| crystal | space group | method | remark | result |
|---|---|---|---|---|
| tetragonal Cu₂AlGaS₄ | I4̄ | DFT-PBE | - | conventional cell volume 303.7 Å³; number of atoms in the cell 16; volume per atom 18.98 Å³ |
| tetragonal YPdRhGe₂ | I4̄m2 | DFT-PBEsol | - | conventional cell volume 173.4 Å³; number of atoms in the cell 10 |
| triclinic CsFeF₃ | P1̄ | r2SCAN+U | - | unit cell volume 335.0 Å³; number of atoms in the cell 20 |
| cubic Mn₈CN | Fm3̄m | DFT (r2SCAN) | - | unit-cell volume 513.4 Å³; number of formula units Z 4 |
| orthorhombic LiIn₂BiSeS | Imm2 | hybrid DFT (HSE06) | - | unit cell volume (12 atoms) 343.9 Å³; volume per atom 28.66 Å³ |
| CrSiS3 | R-3 | rev-vdW-DF2 | not the ground state | conventional cell volume (hexagonal axes, 30 atoms) 556.8 Å³ |
| Au3SbSeTe3 | R3m | hybrid DFT (HSE06) | - | volume of the conventional unit cell (hexagonal axes, 24 atoms) 637.0 Å³ |
| tetragonal Mg₅HgSi | P4/mmm | DFT (r2SCAN) | - | unit cell volume 144.8 Å³; number of atoms in the cell 7 |
| monoclinic Cd₂Zn₄(NH₂)₃F₉ | P2₁ | hybrid DFT (HSE06) | - | unit-cell volume 611.0 Å³; number of formula units Z 2 |
| rhombohedral tungsten(III) chloride (WCl₃) | R3̄c | r2SCAN+U | - | unit cell volume (hexagonal axes) 548.9 Å³; number of formula units Z 6; volume per atom 22.87 Å³ |
| rhombohedral LiAgCl₂ | R3̄m | PET-MAD-S 1.6 (machine-learned potential) | - | cell volume (hexagonal axes) 231.6 Å³; number of atoms in the cell 12 |
| rhombohedral LaPdGaZn | R3m | DFT-PBEsol | - | unit cell volume (hexagonal axes, 12 atoms) 245.8 Å³ |
| orthorhombic Zn₂AsCl | Pbam | r2SCAN+rVV10 | - | volume of the unit cell 357.3 Å³; number of formula units Z 4 |
| A15 Mo3Pt | Pm-3n | PET-MAD-S 1.6 (machine-learned potential) | - | volume of the conventional unit cell 124.0 Å³; number of formula units Z 2 |
| CaMg2Ga | Cmcm | DFT (r2SCAN) | - | cell volume V 386.4 Å³; number of formula units Z 4 |
| AuCu5AgIn2 | Cm | DFT-PBEsol | - | unit-cell volume (Z = 2) 263.4 Å³; volume per atom 14.64 Å³ |
| monoclinic AlInF₄ | C2/c | PET-MAD-S 1.6 (machine-learned potential) | - | volume of the unit cell 318.8 Å³; number of atoms in the cell 24 |
| Ga4AlB3N8 | Pmm2 | DFT (r2SCAN) | - | unit cell volume 145.0 Å³; number of atoms in the cell 16 |
| orthorhombic GeSiO₄ | Fmmm | DFT-PBE | - | volume of the unit cell 966.5 Å³; number of formula units Z 8 |
| orthorhombic selenium oxydifluoride (SeOF₂) | Pca2₁ | DFT (LDA) | - | cell volume (16 atoms) 200.5 Å³ |
| orthorhombic beryllium iodide (BeI₂) | Ibam | HSE06+D3 | - | unit cell volume 383.4 Å³; number of formula units Z 4 |
| rock-salt tantalum monocarbide | Fm3̄m | PET-OMat-S (machine-learned potential) | - | volume of the conventional unit cell 89.78 Å³; number of formula units Z 4 |
| Li2SrCaF6 | R3 | hybrid DFT (HSE06) | - | unit cell volume (hexagonal axes, 30 atoms) 355.2 Å³ |
| rhombohedral Mn₄CuZnGa₂ | R3̄m | DFT (r2SCAN) | - | unit cell volume (hexagonal axes, Z = 3) 338.6 Å³ |
| trigonal NaLiBe₂Sb₂ | P3̄m1 | DFT-PBEsol | - | unit cell volume 116.4 Å³; number of atoms in the cell 6 |
| rhombohedral CuSbS₃ | R3̄ | r2SCAN+rVV10 | - | cell volume (hexagonal axes, 30 atoms) 620.7 Å³ |
| monoclinic aluminium niobate | - | DFT (r2SCAN) | - | unit cell volume (Z = 4) 283.4 Å³ |
| tetragonal SmMnSi | P4/nmm | DFT (r2SCAN) | - | cell volume 121.6 Å³; number of atoms in the cell 6 |
| cubic SmIr₃B | Pm3̄m | SevenNet-l3i5 (machine-learned potential) | - | volume of the conventional unit cell 78.20 Å³; number of atoms in the cell 5 |
| bct carbon | I4/mmm | DFT (r2SCAN) | - | unit cell volume (8 atoms) 47.66 Å³ |
| tetragonal CoNi₂Zn | P4/mmm | DFT (LDA) | - | volume of the unit cell (Z = 1) 42.23 Å³ |
| orthorhombic TiCoNiAl | Pmmm | revPBE | - | volume of the conventional unit cell (4 atoms) 51.58 Å³; volume per atom 12.89 Å³ |